First-principles data

Task: estimate the HSE06 result for orthorhombic In5As3Te3 (Pmm2, no. 25).
Answer: magnetic moment 0.00 μB/formula unit

Q: What does r2SCAN give for tetragonal Co3NiHf8 (P4/mmm, no. 123) (remark: doubtful: two programs disagree under PBEsol; another spin order may be lower)?
A: The magnetic moment is 3.63 μB/formula unit.

Task: estimate the r2SCAN result for hexagonal TaCsTe3 (P63/mmc, no. 194).
Answer: magnetic moment 0.00 μB/formula unit

Q: What does r2SCAN+rVV10 give for SbB3N3 (P3)?
A: The magnetic moment is 0.00 μB/formula unit.

Q: What does r2SCAN give for monoclinic IrAgCsF6 (C2, no. 5)?
A: The magnetic moment is 1.00 μB/formula unit.

Q: What does PBEsol give for orthorhombic NiPtIrHf (Pmmm, no. 47)?
A: The magnetic moment is 0.10 μB/formula unit.

Task: estimate the r2SCAN+rVV10 result for monoclinic PuBeCsSe3 (P21/m, no. 11).
Answer: magnetic moment 5.00 μB/formula unit

Task: estimate the r2SCAN result for rhombohedral Al8MgBa3 (R-3m, no. 166).
Answer: magnetic moment 0.00 μB/formula unit

Task: estimate the r2SCAN+U result for CsPu(PO4)2 (P-3).
Answer: magnetic moment 3.0 μB/formula unit

Q: What does r2SCAN give for Ra2GeO4 (Pbam)?
A: The magnetic moment is 0.00 μB/formula unit.

Q: What does r2SCAN give for hexagonal Cr7PdN16 (P-6m2, no. 187) (remark: the magnetic order is undecided)?
A: The magnetic moment is 1.82 μB/formula unit.

Task: estimate the r2SCAN result for half-Heusler LiMgP (F-43m).
Answer: magnetic moment 0.00 μB/formula unit

Q: What does r2SCAN+rVV10 give for trigonal Hg15Se2 (P-3m1, no. 164)?
A: The magnetic moment is 0.00 μB/formula unit.

Task: estimate the r2SCAN+rVV10 result for orthorhombic CoLi2Cl4 (Cmmm, no. 65).
Answer: magnetic moment 0.00 μB/formula unit

Task: estimate the r2SCAN+D4 result for orthorhombic SiSe (Pnma, no. 62).
Answer: magnetic moment 0.00 μB/formula unit

Q: What does r2SCAN give for tetragonal Al2CuCo (P4/mmm, no. 123) (remark: other calculations of this phase find no net moment)?
A: The magnetic moment is 0.77 μB/formula unit.